Calculated properties

We ran DFT-r2SCAN on Ba3Ir4Si16 in I4/mmm and found that its volume is 18.7 Å³ per atom.
When GaAl2As3 in I-4m2 is calculated with PET-MAD-S 1.6+D3(BJ) (machine-learned potential), the volume is 22.5 Å³ per atom.
We ran mBEEF on Ba2H3Cl in P-3m1 and found that its volume is 21.5 Å³ per atom.
We ran DFT-r2SCAN on Li5(PO4)F2 in Amm2 and found that its volume is 9.1 Å³ per atom.
When BaSrZnP2 in Cmc21 is calculated with r2SCAN+rVV10, the volume is 26.5 Å³ per atom.
We ran DFT-r2SCAN on Ti5Os4Be in P4/mmm and found that its volume is 14.2 Å³ per atom.
We ran DFT-r2SCAN on TaNi5 in F-43m and found that its volume is 11.6 Å³ per atom.
When SnZnTe2 in P3m1 is calculated with BEEF-vdW, the volume is 37.2 Å³ per atom.
We ran r2SCAN+U+rVV10 on FeWO4Cl in P4/nmm and found that its volume is 16.4 Å³ per atom.
We ran DFT-r2SCAN on Rb2MoOCl5 in I4mm and found that its volume is 27.3 Å³ per atom.
We ran BEEF-vdW on Sr2SiGeO6 in P4/mmm (1 + 1 superlattice) and found that its volume is 10.8 Å³ per atom.
When InGa3Se4Te2 in Cm is calculated with PET-OMAD-S+D3(BJ) (machine-learned potential), the volume is 26.0 Å³ per atom.
When Ru2O2(SO4) in P42/mbc is calculated with r2SCAN+rVV10, the volume is 11.6 Å³ per atom.
We ran DFT-HSE06 on Ca4GeTe2S3 in C2 and found that its volume is 26.7 Å³ per atom.
When GeSbAs2 in Cm is calculated with DFT-PBEsol, the volume is 22.5 Å³ per atom.
When ZnSi in R-3m is calculated with r2SCAN+D3(BJ)-ATM, the volume is 14.3 Å³ per atom.
When Rb2Co3S4 in Ibam is calculated with DFT-r2SCAN, the volume is 22.8 Å³ per atom.
When Na2Co2GeO6 in C2/m is calculated with DFT-r2SCAN, the volume is 10.3 Å³ per atom.
When ScZrNO2 in Imma is calculated with DFT-r2SCAN, the volume is 12.4 Å³ per atom.
When HgZn4SSe4 in R3m (+0.5% biaxial strain in the (10-10) plane) is calculated with DFT-HSE06, the volume is 23.8 Å³ per atom.
When Ni2Zn3In in P6/mmm is calculated with DFT-r2SCAN, the volume is 14.2 Å³ per atom.
We ran r2SCAN+SOC on NbW2Mo5 in I4/mmm and found that its volume is 15.9 Å³ per atom.
When RbYHgO3 in P21/m is calculated with DFT-r2SCAN, the volume is 19.4 Å³ per atom.
We ran PET-MAD-S 1.6 (machine-learned potential) on SbGa2B2P5 in R3m (at 1.5 GPa) and found that its volume is 17.7 Å³ per atom.
When In4P3As in R3m is calculated with DFT-PBEsol, the volume is 26.1 Å³ per atom.
When Al7Si28BC28N8 in P3m1 is calculated with DFT-HSE06, the volume is 10.2 Å³ per atom.
We ran DFT-r2SCAN on Sc3N2S in Immm and found that its volume is 13.4 Å³ per atom.
When LaAlSe2 in Pmn21 is calculated with PET-OMat-S (machine-learned potential), the volume is 24.6 Å³ per atom.
When SrPd2Ge2 in P4/nmm is calculated with DFT-r2SCAN, the volume is 19.8 Å³ per atom.
We ran PET-OMat-S (machine-learned potential) on HgZn3S3Te in P3m1 and found that its volume is 24.1 Å³ per atom.
When Ti2VO6 in P42/m is calculated with r2SCANh, the volume is 10.2 Å³ per atom.
When YRhNiB2C in I-4m2 is calculated with DFT-PBEsol, the volume is 11.3 Å³ per atom.